Calculations on a vacancy on the Sb sublattice in PdCuSbS$_3$ (space group P2$_1$2$_1$2$_1$) with r2SCAN with HSE06 band edges (remark: further charges may be stable) yield a number of unpaired electrons in the +1 charge state of 0.00, a number of unpaired electrons in the -2 charge state of 1 and a number of unpaired electrons in the -3 charge state of 0.00.

Calculations on Al(111) [Fm$\bar{3}$m] deposited on SrZnO$_2$(001) [Pnma] with r2SCAN+rVV10 (remark: this method failed a lab check: work of separation) yield a W$_{sep}$ of 1.55 J/m^2.